First-principles data

Within r2SCAN+D3(BJ), a neutral Ta-on-Mo antisite (site 2 of 2) in TaNbMo2S8 [Pmm2, #25] (relative to the pure elements, supercell of 24 atoms) is found to have a formation energy E_f of -0.8 eV.
Within HSE, a neutral O vacancy (3-fold site) in BaTi2Nb2O6 [P4/mmm] (33-atom cell, from the pure elements) is found to have a formation energy E_f of 5.5 eV.
A neutral missing Hf atom in HfAuAl [P-6m2, #187] (relative to the pure elements, supercell of 36 atoms) was studied in PET-OMAD-S (machine-learned potential), where its formation energy E_f equals 2.3 eV.
Within rev-vdW-DF2, a neutral native Ba interstitial in BaSrAl4O8 [P-31m, #162] (relative to the pure elements, supercell of 42 atoms) (remark: doubtful: it includes the strain energy of another functional's geometry) is found to have a formation energy E_f of 5.4 eV.
Within PET-OMAD-S (machine-learned potential), a neutral missing W atom (site 3 of 3) in W7Mo5 [Cmmm, #65] (24-atom supercell, W-rich conditions) is found to have a formation energy E_f of 3.3 eV.
A neutral missing C atom in Sc6CN2 [C2/m, #12] (C-rich limit) was studied in r²SCAN, where its formation energy E_f equals 2.5 eV.
A neutral native Ba interstitial in Ba2CaTaO6 [C2/m, #12] (relative to the pure elements, supercell of 30 atoms) was studied in HSE (remark: doubtful: it includes the strain energy of another functional's geometry), where its formation energy E_f equals -0.5 eV.
Within r²SCAN, a neutral vanadium-on-Br antisite (next to 3 V) in a sheet of V2CdBr6 (relative to the pure elements, supercell of 27 atoms) (remark: not the ground state; doubtful) is found to have a formation energy E_f of 6.6 eV.
Within r2SCAN+rVV10, a neutral N vacancy in C16H12Ag2N8 [P-1] (site 2i at 0.29 0.54 0.6, N-rich) is found to have a formation energy E_f of 1.6 eV.
A neutral missing Te atom in AgZnInTe3 [Cm, #8] (Te-rich limit) was studied in r2SCAN+rVV10, where its formation energy E_f equals 1.8 eV.
A neutral missing Ca atom in Ca2PdGa [R3m, #160] (Wyckoff position 3a at (0, 0, 0), Ca-rich limit) was studied in r2SCAN+rVV10, where its formation energy E_f equals 2.0 eV.
A neutral Ge-on-Mg antisite in MgAg2GeTe4 [I-42m, #121] (relative to the pure elements, supercell of 32 atoms) was studied in HSE (remark: doubtful: it includes the strain energy of another functional's geometry), where its formation energy E_f equals 2.6 eV.
A neutral missing Mg atom in Mg6SiO8 [Fm-3m, #225] (relative to the pure elements, supercell of 60 atoms) was studied in HSE (remark: doubtful: it includes the strain energy of another functional's geometry), where its formation energy E_f equals 10.0 eV.
Within HSE, a neutral missing Si atom (site 4 of 4) in ordered Ge0.75Si0.25 [Pm, #6] (64-atom supercell, Si-rich conditions) (remark: doubtful: it includes the strain energy of another functional's geometry) is found to have a formation energy E_f of 3.5 eV.
Within r2SCAN+U, a neutral missing Sr atom in double perovskite Sr2NiTeO6 [C2/m, #12] (Sr-rich limit) is found to have a formation energy E_f of 10.2 eV.
Within GGA-PBEsol, a neutral missing S atom in Sc4InS2 [Cmcm, #63] (relative to the pure elements, supercell of 28 atoms) (remark: doubtful: it relaxed to a cell whose proportions differ from the given one's by over 8%) is found to have a formation energy E_f of 4.6 eV.
A neutral missing Y atom (site 4 of 4) in Y5Ga3 [C2/m, #12] (32-atom supercell, Y-rich conditions) was studied in HSE (remark: doubtful: it includes the strain energy of another functional's geometry), where its formation energy E_f equals 2.9 eV.
Within GGA-PBEsol, a neutral Y-on-Sn antisite in Y4SnPTe2 [P2/m] (32-atom cell, from the pure elements) is found to have a formation energy E_f of 3.9 eV.
Within GGA-PBEsol, a neutral Mn-on-Sb antisite in Hf5MnSb2 [C2/c, #15] (relative to the pure elements, supercell of 32 atoms) is found to have a formation energy E_f of 1.5 eV.
A neutral missing Sr atom in Sr12Al14O33 (S12A7) [P1, #1] (Sr-rich limit) was studied in r²SCAN, where its formation energy E_f equals 6.4 eV.
Within r²SCAN, a neutral Zr vacancy in Zr5AgPb3 [P63/mcm] (site 6g at 0.28 0 0.25, Zr-rich) is found to have a formation energy E_f of 1.1 eV.
A neutral Pb interstitial in Pb4Se3Te [Cmmm] (32-atom cell, from the pure elements) was studied in PET-MAD-S 1.6 (machine-learned potential), where its formation energy E_f equals 2.3 eV.
A neutral missing Al atom (next to 6 Al and 6 Hf) in Hf3VAl2C2 [P3m1, #156] (relative to the pure elements, supercell of 32 atoms) was studied in MS0 (remark: doubtful: it includes the strain energy of another functional's geometry), where its formation energy E_f equals 3.0 eV.
A neutral Pd vacancy in YPd2In [Fm-3m] (Pd-rich) was studied in r²SCAN, where its formation energy E_f equals 1.1 eV.